First-principles data

| formula | symmetry | functional | remark | result |
|---|---|---|---|---|
| LuFe4Ge2 | Pnnm | PBE | - | cell volume V (14 atoms) 202.6 Å³ |
| AcGa2H | P3m1 | r2SCAN | - | unit cell volume 78.32 Å³; number of formula units Z 1; volume per atom 19.58 Å³ |
| AgAlSiTe4 | I-4 | PBEsol | - | conventional cell volume (Z = 2) 413.6 Å³ |
| K2CrHf2Se6 | C2/m | r2SCAN+rVV10 | - | conventional cell volume (22 atoms) 590.5 Å³; volume per atom 26.84 Å³ |
| La2Ru2RhGe | C2/m | r2SCAN | - | unit-cell volume (12 atoms) 226.9 Å³; volume per atom 18.91 Å³ |
| ZnAlAsTe | R3m | HSE06+D3 | - | unit-cell volume (hexagonal axes, 12 atoms) 295.2 Å³; volume per atom 24.60 Å³ |
| K2HgSnTe4 | I-42m | r2SCAN+rVV10 | - | unit cell volume (16 atoms) 540.2 Å³ |
| CsTaOBr4 | C2 | SevenNet-0 (machine-learned potential) | - | cell volume 462.1 Å³; number of formula units Z 2 |
| Re2Se3Te | P-6m2 | LDA | - | cell volume V (12 atoms) 238.5 Å³; volume per atom 19.87 Å³ |
| Ga6PAs5 | P3m1 | GFN1-xTB (tight binding) | - | cell volume 285.0 Å³; number of atoms in the cell 12 |
| CdZnTe2 | P3m1 | PET-OMat-S (machine-learned potential) | - | unit cell volume 131.5 Å³; number of formula units Z 1; volume per atom 32.88 Å³ |
| CaMgYZn | P4mm | r2SCAN | - | cell volume V (Z = 1) 105.7 Å³ |
| anatase TiO2 | I41/amd | Buckingham (force field) | - | conventional cell volume 136.0 Å³; number of formula units Z 4 |
| TiNbCSi | Pmm2 | r2SCAN | - | cell volume 112.0 Å³; number of atoms in the cell 8 |
| BaV2(P2O7)2 | P-1 | r2SCAN+U | - | cell volume (21 atoms) 285.8 Å³ |
| NaAgF4 | I4/mcm | MS0 | - | volume of the conventional unit cell (Z = 4) 318.1 Å³; volume per atom 13.25 Å³ |
| AgYS2 | Amm2 | r2SCAN | - | unit-cell volume 732.6 Å³; number of atoms in the cell 32; volume per atom 22.89 Å³ |
| NbReSSe3 | P3m1 | rev-vdW-DF2 | - | volume of the unit cell 122.0 Å³; number of formula units Z 1 |
| AgCu3Al4 | Cmmm | r2SCAN | - | cell volume V 222.6 Å³; number of formula units Z 2 |
| C17H15NO4 | P1 | r2SCAN+D3(BJ) | - | cell volume 342.5 Å³; number of formula units Z 1; volume per atom 9.257 Å³ |
| GdY2Zn6Al6 | Fmmm | PBEsol | - | volume of the unit cell (60 atoms) 1074 Å³ |
| Y36TaW5O72 | P-1 | r2SCAN | - | unit-cell volume 1539 Å³; number of atoms in the cell 114; volume per atom 13.50 Å³ |
| Sc4PAsBi2 | P2/m | r2SCAN | - | cell volume V 185.3 Å³; number of formula units Z 1; volume per atom 23.16 Å³ |
| Mg3CdS4 | P-43m | r2SCAN | - | unit cell volume 185.8 Å³; number of formula units Z 1 |
| Sn3BiSbSe6 | P312 | HSEsol+SOC | - | conventional cell volume (11 atoms) 310.1 Å³ |
| CaCrO4 | I41/amd | r2SCAN | - | unit cell volume 326.9 Å³; number of formula units Z 4 |
| La2Pt4GaAl3 | P-4m2 | mBEEF | - | unit cell volume 190.5 Å³; number of formula units Z 1 |
| Al3Ni2 | Immm | HSE06 | doubtful: it relaxed to a cell whose proportions differ from the given one's by over 8% | volume of the unit cell (Z = 2) 131.9 Å³ |
| In2Al4N3As3 | Cm | MACE-MPA-0 (machine-learned potential) | doubtful: it relaxed to a cell whose proportions differ from the given one's by over 8% | unit-cell volume 423.3 Å³; number of formula units Z 2; volume per atom 17.64 Å³ |
| Pt2NiAl3 | P-4m2 | EAM (force field) | - | unit cell volume 97.08 Å³; number of formula units Z 1 |
| Cu2GeSe3 | Cmc21 | HSE06 | - | unit cell volume (Z = 4) 525.5 Å³; volume per atom 21.90 Å³ |
| PbCd3Se2Te2 | Cm | MACE-MPA-0 (machine-learned potential) | - | conventional cell volume (Z = 2) 560.4 Å³ |